DFT results

| crystal | symmetry | system | functional | remark | result |
|---|---|---|---|---|---|
| monoclinic In<sub>3</sub>SbS<sub>6</sub> | P2<sub>1</sub>/m, no. 11 | - | r2SCAN+rVV10 | - | density 4.76 g/cc |
| non-crystalline Al<sub>2</sub>O<sub>3</sub>-HfO<sub>2</sub>-SiO<sub>2</sub> (molar ratio 30.7:48.4:20.9) | - | - | r2SCAN+rVV10 | a learned potential made the glass | density 5.746 g/cc; elastic modulus 141.921 GPa; ⟨CN_cation⟩ 5.204; bond length averaged over all bonds 1.927 angstrom; formation energy -3.364 eV per atom |
| non-crystalline Al<sub>0.95</sub>Si<sub>0.05</sub>O<sub>1.05</sub>N<sub>0.31</sub> | - | - | r2SCAN+rVV10 | a learned potential made the glass | density 3.10 g/cc |
| trigonal Ti<sub>4</sub>GeSe<sub>10</sub> | P-3m1, no. 164 | - | r2SCAN+D3(BJ) | - | density 5.292 g/cc; average nearest-neighbor distance ⟨d<sub>NN</sub>⟩ 2.548 angstrom; a 3.549 angstrom; cell length c 30.30 angstrom; mean bond length between the Ge site and its 6 nearest neighbours 2.538 angstrom |
| ScZr2In | P4/mmm | - | DFT-PBEsol | - | density 6.61 g/cc; E<sub>hull</sub> (compound itself excluded from the hull) 23 meV/atom; electronic density of states at the Fermi level N(E<sub>F</sub>) 1.10 per eV per atom |
| orthorhombic GaSb<sub>3</sub>Se<sub>6</sub> | Cmc2<sub>1</sub>, no. 36 | - | r2SCAN+rVV10 | elastically unstable | density 5.22 g/cc |
| monoclinic W<sub>3</sub>Ge<sub>2</sub> | C2/m, no. 12 | - | DFT (r2SCAN) | - | density 12.26 g/cc; E<sub>hull</sub> (compound itself excluded from the hull) 105 meV/atom; cohesive energy per atom 6.23 eV per atom; electronic density of states at the Fermi level N(E<sub>F</sub>) 0.36 per eV per atom |
| amorphous In37Ga32Zn31 oxide | - | - | r2SCAN+rVV10 | a learned potential made the glass | density 6.099 g/cc; elastic modulus 102 GPa; ⟨CN_cation⟩ 4.90; bond length averaged over all bonds 2.035 angstrom; formation energy -1.80 eV per atom |
| orthorhombic GeTe<sub>3</sub> | Pmm2, no. 25 | - | r2SCAN+rVV10 | - | density 6.26 g/cc; E<sub>hull</sub> (compound itself excluded from the hull) 94 meV/atom; cohesive energy per atom 2.81 eV per atom; electronic density of states at the Fermi level N(E<sub>F</sub>) 0.35 per eV per atom |
| monoclinic AgPSe<sub>3</sub> | C2/m, no. 12 | - | DFT (r2SCAN) | - | density 5.09 g/cc; E<sub>hull</sub> (compound itself excluded from the hull) 19 meV/atom; cohesive energy per atom 2.88 eV per atom |
| tetragonal Y<sub>2</sub>Cu<sub>2</sub>O<sub>5</sub> | P4<sub>2</sub>/m, no. 84 | - | r2SCAN+U | - | density 5.99 g/cc |
| triclinic CuAgAl<sub>2</sub>S<sub>3</sub>Te | P1, no. 1 | P1 order with 50% unlike pairs | hybrid DFT (HSE06) | - | density 4.156 g/cc; average nearest-neighbor distance ⟨d<sub>NN</sub>⟩ 2.319 angstrom; a 6.828 angstrom; cell length b 6.876 angstrom; cell length c 8.181 angstrom |